PtVMoSe6 (Cm) was studied in rev-vdW-DF2, where its unit cell volume equals 363.6 Å³ and its number of formula units Z equals 2.

Zr2MoPt (Fm-3m) was studied in r2SCAN+rVV10+SOC, where its cell volume (16 atoms) equals 289.6 Å³ and its volume per atom equals 18.10 Å³.

Within SevenNet-0+D3(BJ) (machine-learned potential), TiSiO4 (titanium orthosilicate) (F-43m) is found to have a cell volume of 498.0 Å³, a number of atoms in the cell of 24 and a volume per atom of 20.75 Å³.

Within r2SCAN, Ca2SBr2 (R-3m) is found to have a unit-cell volume (hexagonal axes) of 438.6 Å³ and a number of formula units Z of 3.

Ba(SH)2 (barium sulfhydrate) (P-3m1) was studied in r2SCAN+rVV10, where its cell volume V (Z = 1) equals 122.8 Å³.

Within PBEsol, Ti9In2GaN3 (P-3m1) is found to have a unit cell volume of 210.2 Å³ and a number of formula units Z of 1.

Within PET-OMat-S (machine-learned potential), Pd3Al (P4/mbm) is found to have a cell volume of 238.4 Å³ and a number of formula units Z of 4.

AgRuF4 (P21/c) was studied in LAK, where its unit cell volume equals 163.8 Å³ and its number of atoms in the cell equals 12.

Within r2SCAN+rVV10, Li2MgSiTe4 (I-42m) is found to have a unit cell volume of 478.2 Å³, a number of formula units Z of 2 and a volume per atom of 29.89 Å³.

V4C3 (R-3m) was studied in SevenNet-0 (machine-learned potential), where its cell volume (hexagonal axes) equals 208.9 Å³ and its number of formula units Z equals 3.

Within r2SCAN, BN (Pmc21) is found to have a unit cell volume of 486.4 Å³ and a number of formula units Z of 32.

LiScSn2O6 (R3) was studied in PBEsol, where its unit cell volume (hexagonal axes) equals 345.4 Å³, its number of atoms in the cell equals 30 and its volume per atom equals 11.51 Å³.